{"compound": "YScNi2", "space_group": "Fm-3m", "method": "GGA-PBE", "formation enthalpy [eV/atom]": -0.41}
{"compound": "Fe4CoPdNi2", "space_group": "P4/mmm", "method": "PW91", "density of states N(E) averaged over approximately EF ± 0.2 eV [states/eV per atom]": 1.162, "DOS spin polarization near EF [%]": -76.88, "largest single-site spin moment (m_max) [Bohr magnetons]": 2.832}
{"compound": "Cd3HgSe4", "space_group": "P-43m", "method": "GGA-PBEsol", "ρ [g cm⁻³]": 6.240, "mean distance to the closest neighbouring atom [Å]": 2.640, "unit-cell edge length a [Å]": 6.102, "average nearest-neighbor distance around Hg (CN = 4) [Å]": 2.658, "average nearest-neighbor distance around Cd (CN = 4) [Å]": 2.637}
{"compound": "In3SSe2", "space_group": "Cm", "system": "isolated sheet, 1L", "method": "PET-OMAD-S+D3(BJ) (machine-learned potential)", "cleavage energy Ecl [J/m2]": 0.49}